DFT results

[PBEsol] Sr4RhSbO8 (C2/m): unit cell volume (Z = 2) = 394.7 Å³, volume per atom = 14.10 Å³
[r2SCAN+rVV10] NaGa2I3 (I4/mmm, #139): volume of the conventional unit cell (12 atoms) = 407.5 Å³
[HSE06] ordered Sr0.5Ca0.5AgP (P-3m1, #164): unit-cell volume = 133.1 Å³, number of atoms in the cell = 6
[r2SCAN] FeTi2O5 (Cmcm, #63): unit cell volume (32 atoms) = 366.4 Å³
[r2SCAN+D4] CsSr2O6I (R-3, #148): unit cell volume (hexagonal axes) = 530.5 Å³, number of formula units Z = 3
[r2SCAN] LiScPb (F-43m, #216): unit-cell volume = 307.3 Å³, number of atoms in the cell = 12, volume per atom = 25.61 Å³
[PBEsol] Ca2AlGaN2 (Ima2, #46): volume of the unit cell = 750.8 Å³, number of formula units Z = 8
[PBEsol] ZnSbSe (Pmn21, #31): volume of the conventional unit cell (Z = 2) = 135.2 Å³
[PBEsol] Fe2SiGe (P21, #4): unit-cell volume = 91.59 Å³, number of formula units Z = 2
[r2SCAN] Cu4CdZnSn2S8 (P-42m): cell volume = 327.8 Å³, number of atoms in the cell = 16, volume per atom = 20.49 Å³
[PBEsol] SrHfNiAs2 (I-4m2, #119): volume of the conventional unit cell (10 atoms) = 208.8 Å³
[r2SCAN] TiNbMn4 (P-3m1) (remark: doubtful: the cells may be in different spin or electronic states, so their differences needn't come from the stated change): unit cell volume = 151.7 Å³, number of atoms in the cell = 12
[r2SCAN] NiTi2Te4 (C2/m, #12): unit cell volume = 326.8 Å³, number of atoms in the cell = 14
[r2SCAN] Na2LiScH6 (R3, #146): volume of the conventional unit cell (hexagonal axes) = 357.9 Å³, number of atoms in the cell = 30, volume per atom = 11.93 Å³
[r2SCAN+rVV10] Sr6Zn3Ga2Ge2Se16 (I213, #199): conventional cell volume (Z = 4) = 3067 Å³, volume per atom = 26.44 Å³
[HSE12] Ti5Ru6Al (Immm): cell volume V (24 atoms) = 335.8 Å³
[mBEEF] CdCu (P4/mmm, #123): unit-cell volume = 31.76 Å³, number of formula units Z = 1
[r2SCAN+rVV10] HgBr (I4/mmm, #139): unit-cell volume = 238.9 Å³, number of atoms in the cell = 8, volume per atom = 29.86 Å³
[PBEsol] Sc3GeTe2 (Immm, #71): unit cell volume = 277.4 Å³, number of formula units Z = 2
[r2SCAN] GaSiBr3 (P21/m, #11): conventional cell volume = 637.4 Å³, number of atoms in the cell = 20
[r2SCAN] Ca2Ag4Zn3Ga (P-4m2, #115): unit cell volume = 203.0 Å³, number of atoms in the cell = 10
[MACE-MPA-0 (machine-learned potential)] Al7RhNi6Ag2 (I-42m, #121): unit cell volume (Z = 2) = 425.2 Å³
[vdW-DF-cx] K4OBr2 (I4/mmm): unit-cell volume (Z = 2) = 435.3 Å³, volume per atom = 31.09 Å³
[r2SCAN] ThHfN3 (Cmce, #64): unit cell volume = 621.6 Å³, number of formula units Z = 8, volume per atom = 15.54 Å³